First-principles data

r²SCAN run on Hf2Si (I4/mcm) finished: calculated band gap = 0.00 eV
HSE06 run on Na2DyHoTe4 (#10) (remark: 4f levels left out) finished: calculated band gap = 1.78 eV
GW (G₀W₀@r2SCAN) run on PdZrF6 (#148) finished: calculated band gap = 5.52 eV
r²SCAN run on ScZr (Pmmn) finished: calculated band gap = 0.00 eV
evGW0@r2SCAN run on C6H10O6 (#5), at p = 6 GPa finished: calculated band gap = 7.84 eV
HSE06 run on Cd7Se5Te2 (#160) finished: calculated band gap = 0.96 eV
OFR2 run on Ir2Pt (#164) finished: calculated band gap = 0.00 eV
r²SCAN run on La2Pt4GeAs3 (P-4m2) finished: calculated band gap = 0.00 eV
HSE06 run on Hg3ZnTe4 (#38), at p = 2 GPa finished: calculated band gap = 0.49 eV
HSE06 run on CaPt3Ge2 (#191) finished: calculated band gap = 0.00 eV
HSE06 run on NiAlIrO6 (#163) finished: calculated band gap = 0.00 eV
r2SCAN+rVV10 run on SrYAuTe2Se (#63) finished: calculated band gap = 1.02 eV